First-principles data

TiHI (No. 194) was studied in DFT-LDA (remark: doubtful), where its volume of the conventional unit cell (Z = 2) equals 129.0 Å³.
Within DFT-LDA, MgHg4O5 (No. 82) is found to have a conventional cell volume of 316.3 Å³ and a number of formula units Z of 2.
WIrRh (No. 11) was studied in r2SCAN meta-GGA, where its cell volume V (6 atoms) equals 86.73 Å³.
Within DFT (PBE), zinc(II) oxide is found to have a cell volume V of 49.28 Å³, a number of formula units Z of 2 and a volume per atom of 12.32 Å³.
Within DFT (PBEsol), GaAl3BAs5 (No. 160) is found to have a unit cell volume (hexagonal axes) of 629.8 Å³ and a number of formula units Z of 3.
Within r2SCAN meta-GGA, Na2TeSOF4 (No. 8) is found to have a conventional cell volume (18 atoms) of 303.7 Å³ and a volume per atom of 16.87 Å³.
Na2CoF6 (No. 225) was studied in CHGNet 0.3.0 (machine-learned potential), where its volume of the conventional unit cell (36 atoms) equals 461.1 Å³.
Within r2SCAN meta-GGA, FeInZrS3 (No. 63) is found to have a volume of the conventional unit cell of 513.4 Å³, a number of formula units Z of 4 and a volume per atom of 21.39 Å³.